{"formula": "AgBiSeF2", "sg": "Cmcm", "xc": "DFT-r2SCAN", "effective mass of electrons [m0]": 0.49}
{"formula": "hexagonal BiPO₄", "sg": "P3₁21", "xc": "DFT-r2SCAN", "effective mass of electrons [m0]": 1.20}